Within HSE06 hybrid DFT, Nb on Mg's site in LaMg2NbN4 (space group Pmn21) is found to have an ε(3+/2+) − Ev of 2.22 eV, an Ec − ε(3+/2+) of 1.28 eV, an ε(2+/+) − Ev of 2.39 eV, an Ec − ε(2+/+) of 1.11 eV, an ε(+/0) − Ev of 2.94 eV and an Ec − ε(+/0) of 0.56 eV. N on O's site in HfSnO4 (space group Cmmm) (site 4i at 0 0.31 0) was studied in r²SCAN with HSE06 band edges (remark: further charges may be stable), where its ε(0/-) − Ev equals 2.34 eV and its Ec − ε(0/-) equals 1.77 eV. Interstitial H in RbPaS3 (space group Pm-3m) was studied in HSE06 hybrid DFT, where its ε(+/0) − Ev equals 1.53 eV, its Ec − ε(+/0) equals 0.59 eV, its ε(0/-) − Ev equals 1.82 eV and its Ec − ε(0/-) equals 0.30 eV. Within HSE06 hybrid DFT, Ba on Rb's site in Rb2YScTe4 (space group P2/m) (site 1e at 0.5 0.5 0) is found to have an ε(+/0) − Ev of 1.70 eV and an Ec − ε(+/0) of 0.06 eV. Within r²SCAN with HSE06 band edges, scandium on the strontium site (ScSr) in SrSc₂Se₄O₁₂ (space group #2) is found to have an ε(+/-) − Ev of 3.14 eV and an Ec − ε(+/-) of 2.49 eV. Within HSE06 hybrid DFT, hydrogen in an interstitial position (Hᵢ) in In₆PtGe₂O₉ (space group #225) is found to have an ε(+/-) − Ev of 2.32 eV and an Ec − ε(+/-) of 0.23 eV. Oxygen-site carbon (CO) in Th₂O₉P₂ (space group #64) (on the 16g position, fractional coordinates 0.17, 0.18, 0.42) was studied in HSE06 hybrid DFT (remark: further charges may be stable), where its ε(0/-) − Ev equals 3.58 eV, its Ec − ε(0/-) equals 3.38 eV, its ε(-/2-) − Ev equals 4.60 eV and its Ec − ε(-/2-) equals 2.36 eV. An oxygen monovacancy (VO) in SnI₄O₁₂ (space group #2) (2i position, fractional coordinates 0.27, 0.14, 0.55) was studied in HSE06 hybrid DFT (remark: further charges may be stable), where its ε(2+/0) − Ev equals 1.79 eV and its Ec − ε(2+/0) equals 2.42 eV.